DFT results

Compound; Space group; Functional; Result
AcMg3Bi3; R-3; r²SCAN+rVV10; "unit-cell volume (hexagonal axes) 1412 Å³; number of atoms in the cell 42; volume per atom 33.63 Å³"
Re2P; Pnma; PBEsol; "unit-cell volume 161.8 Å³; number of atoms in the cell 12"
TlSc4Te7; P-3m1; r²SCAN; "unit-cell volume 377.2 Å³; number of atoms in the cell 12; volume per atom 31.43 Å³"
Cd3STe2; Imm2; r²SCAN; unit-cell volume (12 atoms) 379.5 Å³
Sc3YSe3S3; R3; MACE-MPA-0 (machine-learned potential); "unit-cell volume (hexagonal axes) 716.1 Å³; number of formula units Z 3"
ZrW2S5Se; Cm; r²SCAN+rVV10; "unit-cell volume 364.9 Å³; number of atoms in the cell 18; volume per atom 20.27 Å³"
AgS2; Pa-3; PBEsol; unit-cell volume (Z = 4) 227.3 Å³
Ag2HfBr6; R-3; r²SCAN+D4; "unit-cell volume (hexagonal axes) 780.6 Å³; number of atoms in the cell 27; volume per atom 28.91 Å³"
KSr2AsBr2; P-6m2; PET-MAD-S 1.6 (machine-learned potential); "unit-cell volume 204.1 Å³; number of atoms in the cell 6"
Y3Ga5O12; Ia-3d; PBEsol; "unit-cell volume 1843 Å³; number of formula units Z 8; volume per atom 11.52 Å³"
Hf3Zr4Sn; Pmm2; PBE; unit-cell volume (8 atoms) 182.5 Å³
Mg2HgSeTe2; Cm; r²SCAN; "unit-cell volume 381.3 Å³; number of formula units Z 2"
kesterite ZnCu2GeSe4; -; PBEsol; "unit-cell volume 344.0 Å³; number of atoms in the cell 16"
rhombohedral BiAlO3; R3c; r²SCAN; unit-cell volume (hexagonal axes, 30 atoms) 333.9 Å³
BaLaSnS; Cmcm; r²SCAN; unit-cell volume (16 atoms) 524.2 Å³
Ta2WMoC4; Amm2; r²SCAN; "unit-cell volume 174.8 Å³; number of formula units Z 2"
Hf5ZrN6; P-6; r²SCAN; unit-cell volume (12 atoms) 153.0 Å³
HfZr2S6; Immm; LDA; unit-cell volume (Z = 2) 346.6 Å³
Mg4NiTe4; P-43m; r²SCAN+rVV10; "unit-cell volume 212.2 Å³; number of formula units Z 1"
LuFe2O4; R-3m; PBEsol; "unit-cell volume (hexagonal axes) 251.3 Å³; number of formula units Z 3; volume per atom 11.97 Å³"
Sc3RhO; Cmcm; r²SCAN; "unit-cell volume 321.4 Å³; number of atoms in the cell 20"
HTaO3; R-3c; BLYP; "unit-cell volume (hexagonal axes) 282.5 Å³; number of atoms in the cell 30; volume per atom 9.418 Å³"
BaSbH; P1; PBEsol; "unit-cell volume 165.2 Å³; number of formula units Z 2"
NiCu2Al; R3m; r²SCAN; "unit-cell volume (hexagonal axes) 143.3 Å³; number of atoms in the cell 12"
NbAgSi2; P4/nmm; HSE03+SOC; unit-cell volume (8 atoms) 123.9 Å³
L10 AuCu; P4/mmm; PBEsol; "unit-cell volume (2 atoms) 28.40 Å³; volume per atom 14.20 Å³"
YAu2Al3; P6/mmm; r²SCAN+SOC; "unit-cell volume 110.8 Å³; number of formula units Z 1"
rock-salt GaN; Fm-3m; r²SCAN+D4; unit-cell volume (Z = 4) 74.20 Å³
La4Pd3Ag; Pmm2; r²SCAN; unit-cell volume (8 atoms) 211.4 Å³
cobaltous sulfide; F-43m; r²SCANh; unit-cell volume (Z = 4) 149.3 Å³
Zn4STe3; Cm; Stillinger-Weber (force field); unit-cell volume (16 atoms) 418.1 Å³
Nb3WPt8; Immm; HSE06; unit-cell volume (24 atoms) 380.6 Å³